With r²SCAN, we obtain for the cadmium mercury sulfide CdHgS₂ [#65] a HgS–CdS mixing energy (P42/mnm endmembers as reference) of 5.515 meV/atom.
Calculations on BaSrSTe [#160] with r²SCAN yield a lowest optical phonon frequency at Γ (imaginary shown as negative) of 79.65 cm-1, a mean high-frequency relative permittivity of 4.964, a long-wavelength refractive index n∞ averaged over polarisation directions of 2.228 and a double refraction (ne − no) of -0.011.
With r²SCAN, we obtain for intermetallic Ti₂PtCu [#123] a principal component of the electric field gradient at the titanium site of -1.11 ×10²¹ V/m², an EFG asymmetry (Ti) of 0.22, an unsigned quadrupole coupling constant (QCC) of Ti of 6.66 MHz, a highest-frequency Ti NQR line of 1.42 MHz, a principal component of the electric field gradient at the copper site of -1.68 ×10²¹ V/m² and an EFG asymmetry (Cu) of 0.00.
Calculations on cubic Laves phase NpIr₂ with r²SCAN yield a Np 6d partial density of states at the Fermi level per eV per Np atom of 0.42, a Np 5f partial density of states at the Fermi level per eV per Np atom of 1.38 and an Ir 5d partial density of states at the Fermi level per eV per Ir atom of 0.73.
Calculations on the platinum chromium hafnium oxide PtCrHfO₆ [#102] with r²SCAN yield a ∂Eg/∂p of 8.4 meV/GPa, a computed change in band gap per unit volumetric strain of -2.03 eV, a computed derivative of the smallest direct gap with respect to ln V of -2.03 eV, a fractional change in magnetic moment per fractional change in volume of 1.14 and a hydrostatic bulk modulus of 241 GPa.
With r²SCAN, we obtain for the iridium vanadium oxide IrV₃O₉ [#15] a heat of formation of -2.16 eV per atom.
With PBEsol, we obtain for Ta₁₂AlSi₅C₆ [#189] an average DOS within approximately ±0.4 eV of the Fermi level of 0.358 states/eV per atom.
Calculations on the (110) face of cobalt manganese oxide CoMn₇O₈ [#216] with RPBE yield an E_ads(O) from RPBE of 0.15 eV, a CO adsorption energy (RPBE) of -0.89 eV and a DFT-RPBE adsorption energy of atomic oxygen minus that of CO of 1.04 eV.
Calculations on the titanium rhodium nitride Ti₄RhN₂ [#63] with r²SCAN yield an elastic stiffness C44 of 100 GPa, an elastic stiffness C55 of 133 GPa and an elastic stiffness C66 of 147 GPa.
Calculations on phosphorus replacing silicon at the interface of TiC(111) with 4H-SiC(0001) (3.05×10¹⁴/cm²) with HSE06 (remark: a lone dopant may differ; an idealized interface; the same calculation in r2SCAN failed its lab check on Si and Ge) yield an electron Schottky barrier height shift, doped minus undoped of -0.39 eV.
With r²SCAN+rVV10, we obtain for intermetallic CsRb₅Bi₂ [#156] an energy above hull (E_hull) of 19 meV/atom, a cohesive energy of 1.74 eV per atom, a mass per unit volume of 3.96 g/cc and an energy of formation including the spin-orbit interaction of -0.481 eV per atom.
With r²SCAN + spin-orbit coupling, we obtain for electrons in the conduction band of calcium bismuth telluride CaBi₂Te₄ [#166] (remark: The undoped crystal's own electrons and holes change the coefficient by 10 μV/K or more up to 10¹⁸ per cm³ at 300 K, up to 10¹⁹ at 600 K and up to 10¹⁹ at 900 K, and the second set's often at heavier doping and lower temperature too. Those values hang on the gap, and on giving electrons and holes the same relaxation time. r2SCAN usually makes a gap too narrow. HSE06 gives these bands a gap of 0.16 eV) a thermopower at room temperature for a doping level of 1e+18 cm⁻³ of -163 uV/K, a thermopower at room temperature for a doping level of 1e+19 cm⁻³ of -86 uV/K and a thermopower at room temperature for a doping level of 1e+20 cm⁻³ of -38 uV/K.
With r²SCAN, we obtain for the calcium gallium germanide Ca₃Ga₂Ge₂ [#12] a R at λ = 450 nm of 46 %, a R at λ = 550 nm of 41 %, a R at λ = 633 nm of 48 % and a R at λ = 650 nm of 48 %.
Calculations on BaBe2Si2O7 [Pmn21] with r²SCAN yield an upper bound on the polarization switching barrier of 162 meV/atom, an upper bound to the double-well depth of the polar distortion of 162 meV/atom, an upper limit of the intrinsic coercive field of 405 MV/cm and a nonpolar reference energy per atom above the polar state of 162 meV/atom.
Calculations on A15 Nb₃Rh with r²SCAN, Reuss's bound at 300 K yield a bulk modulus (Reuss bound) at room temperature calculated with r²SCAN of 208.0 GPa.
Calculations on a (001)-oriented intermetallic PdCu₂ surface [#139] (slab thickness = 4.5 Å) with PET-OMAD-S (machine-learned potential) yield a surface energy of 1.94 J m⁻².